Computed values

With DFT (r2SCAN), we obtain for Ag2Au4Zn9 (space group P-3m1) an enthalpy of formation of -0.12 eV atom⁻¹.
Calculations on CsRbLi2SiO4 (space group P-1) with MACE-MPA-0+D3(BJ) (machine-learned potential) yield an enthalpy of formation of -2.40 eV atom⁻¹.
Calculations on KLiNp2Te4 (space group Cmcm) with r2SCAN+rVV10 yield an enthalpy of formation of -1.35 eV atom⁻¹.
With DFT (r2SCAN), we obtain for MgNi4As2 (space group P42/mnm) an enthalpy of formation of -0.32 eV atom⁻¹.
With DFT (r2SCAN), we obtain for Sr2AuZn3 (space group Imm2) an enthalpy of formation of -0.43 eV atom⁻¹.
With DFT (r2SCAN), we obtain for Rb2AgVS4 (space group Fddd) an enthalpy of formation of -1.14 eV atom⁻¹.
Calculations on InGa5AlP7 (space group R3m) with rev-vdW-DF2 (remark: doubtful: it includes the strain energy of another functional's geometry) yield an enthalpy of formation of -0.40 eV atom⁻¹.
Calculations on V6PtGe (space group Pm-3) with DFT (r2SCAN) yield an enthalpy of formation of -0.42 eV atom⁻¹.
With PBE0, we obtain for YSi2 (space group P6/mmm) an enthalpy of formation of -0.50 eV atom⁻¹.
Calculations on Ba3Sc2WO9 (space group P-3m1) with DFT (r2SCAN) yield an enthalpy of formation of -3.33 eV atom⁻¹.
With r2SCAN+rVV10, we obtain for Ge2AsTe4 (space group C2/m) an enthalpy of formation of 0.04 eV atom⁻¹.
Calculations on Pd4AuB (space group C2/m) with DFT (r2SCAN) yield an enthalpy of formation of -0.24 eV atom⁻¹.
With r2SCAN+rVV10, we obtain for Cd4TeSe3 (space group P-43m) an enthalpy of formation of -0.66 eV atom⁻¹.
With r2SCAN+rVV10, we obtain for Nb3VSe8 (space group R-3m) an enthalpy of formation of -0.94 eV atom⁻¹.
With DFT (r2SCAN), we obtain for Na3U2PuS6 (space group C2/m) an enthalpy of formation of -1.82 eV atom⁻¹.
With r2SCAN+rVV10, we obtain for BaAg2SiSe2S2 (space group C2) an enthalpy of formation of -0.99 eV atom⁻¹.
With PBE0, we obtain for YCu2ScTe4 (space group P2/m) an enthalpy of formation of -1.06 eV atom⁻¹.
With DFT (r2SCAN), we obtain for MgAl2SnN4 (space group I-42m) an enthalpy of formation of -1.01 eV atom⁻¹.
Calculations on Y3Cu3Al8 (space group Immm) with DFT (r2SCAN) yield an enthalpy of formation of -0.45 eV atom⁻¹.